Computed values

AsFSrZn (P4/nmm, #129) was studied in DFT-HSE06, where its calculated bandgap energy equals 1.51 eV.